First-principles data

Crystal & Symmetry & Functional & Result \\
\hline
Cu$_6$PtCo & P$\bar{6}$m2 & GGA-PBEsol & cell volume 94.64 Å³; number of formula units Z 1 \\
SnGeC$_{14}$ & P$\bar{4}$2m & GGA-PBE & cell volume V 122.7 Å³; number of formula units Z 1 \\